Simulation summary

| Compound | Space group | Method | Result |
|---|---|---|---|
| Ba7Pd2In2 | Cmmm | r2SCAN | Drude plasma energy ħΩ_p 2.10 eV; v$_{F}$,rms 2.82 ×10⁵ m/s; ρ·λ 33.4 ×10⁻¹⁶ Ω m²; lowest plasma frequency ω$_{p}$ 1.79 eV; Drude plasma energy (maximum over directions) 2.40 eV; ρλ product along the best axis 27.2 ×10⁻¹⁶ Ω m² |
| BaZn$_{4}$Sn$_{12}$ | Im$\bar{3}$, no. 204 | r2SCAN | Drude plasma energy ħΩ_p 3.69 eV; v$_{F}$,rms 6.09 ×10⁵ m/s; ρ·λ 24.3 ×10⁻¹⁶ Ω m² |